Simulation summary

Formula	Symmetry	Functional	Volume of the conventional unit cell [Å³]	Number of formula units Z
KAsTe2	C2/c, #15	r2SCAN	629.4	4